First-principles data

We ran HSE06 on BaNi3(CO3)4 (space group R32) and found that its computed smallest direct gap is 4.95 eV.
We ran r2SCAN on Mg3Al2N4 (space group C2/c) and found that its modulus of elasticity in shear is 89 GPa and its modulus of elasticity is 221 GPa.
When electrons in Li3Ga(BO3)2 (space group P-1) is calculated with r2SCAN+SOC, the thermopower S with 1e+18 carriers/cm³ at 600 K is -526 μV K⁻¹, the thermopower S with 1e+19 carriers/cm³ at 600 K is -330 μV K⁻¹, the thermopower S with 1e+20 carriers/cm³ at 600 K is -149 μV K⁻¹ and the thermopower S with 1e+21 carriers/cm³ at 600 K is -37 μV K⁻¹.
We ran PBEsol on CaCd2In (space group Fm-3m) and found that its E_form is -0.29 eV/atom.
When C₂₆H₃₉Cl₂N₂O₄Y (space group C2) is calculated with r2SCAN+SOC, the valence-band spin-splitting energy is 0.00 meV and the conduction-band spin splitting is 0.00 meV.
We ran HSE06 on the Al_Ge defect in Ga₂GeO₅ (space group Cmcm) (remark: further charges may be stable) and found that its E(+1/-1) - E_VBM is 1.33 eV and its E_CBM - E(+1/-1) is 3.22 eV.
When Y2Cu7Al (space group P-4m2) is calculated with r2SCAN, the optical dielectric constant (real part, 633 nm) is -12 and the imaginary part of the dielectric function at 633 nm is 9.4.
When ReFrF₆ (space group R-3m) is calculated with HSE06, the computed E_gap is 1.89 eV.
We ran r2SCAN+rVV10 on CaBaSiS₄(1 0 -1) (space group P2₁/m) (Ca-terminated, with 3 S beneath, from the bulk band edges) and found that its conduction band minimum below the vacuum level is 1.84 eV.
When Ni2Si (space group Pnma) is calculated with r2SCAN, the g(E_F) is 0.47 per eV per atom.
We ran r2SCAN+rVV10 on CdPbK₂I₆ (space group R3) and found that its mean energy of the filled cadmium 4d states measured from the valence band edge is -7.91 eV, its iodine 5p occupation number per atom is 5.5 and its mean energy of the filled iodine 5p states measured from the valence band edge is -1.26 eV.
We ran r2SCAN+rVV10 on TiSbTe₄ (space group C2/m) and found that its ρ is 6.17 g/cm3, its energy relative to competing phases is 30 meV/atom, its E_coh is 3.39 eV/atom and its DOS(E_F) is 0.36 per eV per atom.
When Sn2GeCuSe4 (space group Pm) is calculated with LDA, the computed E_gap is 0.00 eV.
We ran r2SCAN on Cu₂Pt₅Pd₄ (space group C2/m) and found that its avg. Bader vol. (Pd) is 14.3 Å3, its avg. Bader vol. (Pt) is 16.2 Å3 and its avg. Bader vol. (Cu) is 10.6 Å3.
When AlRh₂Nb (space group P4/mmm) is calculated with PET-MAD-S 1.6 (machine-learned potential), the frequency of the lowest Γ-point optical mode (negative values denote imaginary frequencies) is 116.8 cm⁻¹.
When Bi₄Zn₂Mg₃Ca (space group C2/m) is calculated with r2SCAN+rVV10, the volume per atom is 27.4 Å³/atom.